Computed values

With r²SCAN, we obtain for cubic CrMn₄Nb (space group F4̄3m) an energy of formation of 0.1 eV/atom.
Calculations on the point defect Tm_{Li} in rhombohedral Li₂NbO₆Ta (space group R3) (site 3a at 0 0 0) with r²SCAN with HSE06 band edges (remark: further charges may be stable; 4f levels left out) yield a transition level above valence band (+2/+1) of 4.29 eV.
Calculations on InAl5As4P2 (space group P3m1) with PBE0 yield a volume of 23 Å³/atom.
With HSE06+SOC, we obtain for hole-type charge carriers in monoclinic B₃LiS₆Sr (space group Cc) a Seebeck coefficient at 600 K (doping 1e+18 per cm³) of 724 μV/K, a Seebeck coefficient at 600 K (doping 1e+19 per cm³) of 525 μV/K, a Seebeck coefficient at 600 K (doping 1e+20 per cm³) of 327 μV/K and a Seebeck coefficient at 600 K (doping 1e+21 per cm³) of 132 μV/K.
Calculations on tetragonal CaGe₃ (space group I4/mmm) with r²SCAN yield a plasma energy (a) of 5.3 eV and a plasma energy (c) of 3.6 eV.
With r²SCAN+D3(BJ)-ATM, we obtain for the point defect Pt_{Nb}⁰ in orthorhombic NbPd₄Pt (space group Cmmm) (36-atom cell) (remark: doubtful: the average over energy may be far from the value at the Fermi level itself, and can even change the other way) a density of states within about 0.4 eV of the Fermi level of 0.704 states/eV per atom.
Calculations on monoclinic AuInMg₃ (space group C2/m) with r²SCAN yield a width of hyperbolic range of 0.00 eV and a mean interband ε2 from 800 to 2500 nm of 39.
With LDA, we obtain for Hf2Ga2C (space group R-3m) a computed band gap of 0.0 eV.
With r²SCAN, we obtain for trigonal N₂₇Na₈Zr₁₈ (space group P3̄m1) an energy of formation of -1.6 eV/atom.
Calculations on rhombohedral CdF₆Mo (space group R3̄) with r²SCAN yield a largest spin moment on one atom of 1.281 μB.
With r²SCAN+rVV10 with HSE06 band edges, we obtain for orthorhombic MoO₆TeZn (space group P2₁2₁2) a p type limit above valence band of 1.34 eV and a n type limit below conduction band of 0.81 eV.
Calculations on YAP (yttrium orthoaluminate) with DD-RSH-CAM with spin-orbit coupling yield a computed excess of the least direct gap over the band gap by DD-RSH-CAM of 0.00 eV.
Calculations on monoclinic BPt₅Y₂ (space group Cm) with r²SCAN yield a reflectance (450 nm) of 50 %, a reflectance (550 nm) of 54 %, a reflectance (633 nm) of 55 % and a reflectance (650 nm) of 55 %.
With r²SCAN+rVV10, we obtain for KBO2 (space group R-3c) a largest acousto-optic figure of merit for longitudinal sound of 3.84 10⁻¹⁵ s³/kg, a largest Brillouin figure n⁷p²/ρv of 116 10⁻⁹ m² s/kg, a change of the mean refractive index with pressure of 9.56 10⁻³ per GPa and a largest stress-optic coefficient of 6.37 per TPa.
With r²SCAN, we obtain for cubic Au₃Lu₃Sb₄ (space group I4̄3d) (at 600 K) a frequency below which heat is carried in 100 nm grains (50%) of 26 cm-1 and a frequency below which heat is carried in 100 nm grains (90%) of 85 cm-1.
Calculations on MoIrAl3 (space group Pnma) with r²SCAN (remark: the magnetic order is undecided) yield a largest atomic moment of 0.39 μB, a magnetisation of 0.00 T, a size of the spin polarisation at Fermi level of 0.00 % and a lead of parallel spins over the best other order of -3 meV per magnetic atom.
With HSE06+SOC, we obtain for β-zirconium diiodide a undoped Seebeck coefficient (900 K) of -68 μV/K.
With r²SCAN+rVV10, we obtain for the orthorhombic CsCuLa₂Se₄(001) surface (space group Cmcm) a surface energy of 0.5 J/m2.
Calculations on triclinic NbPdV (space group P1̄) with r²SCAN yield an energy of formation of -0.2 eV/atom.
With r²SCAN+rVV10, we obtain for Fm-3m LiCl(100) on P63/mmc MoTe2(0001) a work of separation of 0.23 J/m², a shortest distance across of 3.57 Å and an interface dipole of 0.08 eV.
With BLYP, we obtain for orthorhombic BiFe₂O₈Sb (space group Immm) (+1.6% uniaxial strain along [100]) a density of states within about 0.4 eV of the Fermi level of 0.264 states/eV per atom and a largest spin moment on one atom of 3.817 μB.
With PET-MAD-S 1.6 (machine-learned potential), we obtain for beta-molybdenum monoboride (space group Cmcm) (+1% biaxial strain in the (100) plane) an energy relative to the unstrained cell of 2.934 meV/atom and a mean in-plane stress, positive in tension of 4.628 GPa.
With r²SCAN+rVV10, we obtain for rhombohedral C₂I₂O₂Re (space group R3̄) a shear modulus of 5.9 GPa, a Young's modulus of 14.8 GPa, a Poisson ratio of 0.26, a density of 4.96 g/cm³, a hydrostatic bulk modulus of 9.9 GPa and a universal anisotropy index of 1.0.
With HSE06, we obtain for hexagonal AgAlZr (space group P6̄m2) a bulk modulus of 114 GPa.